hexagonal InKTe (space group P6₃/mmc, no. 194) by r2SCAN meta-GGA -> magnetic moment 0.00 μB/formula unit
monoclinic Rh₃LaO₆ (space group C2/m, no. 12) by r2SCAN meta-GGA -> magnetic moment 0.00 μB/formula unit
triclinic RbSb₃O₄I₂ (space group P1, no. 1) by r2SCAN meta-GGA -> magnetic moment 0.00 μB/formula unit
hexagonal Mg₅Eu (space group P6/mmm, no. 191) by HSE12s (remark: another spin order may be lower) -> magnetic moment 7.24 μB/formula unit